TiSiTe in P4/ncc by r2SCAN+D4 -> total spin moment 0.00 μB per formula unit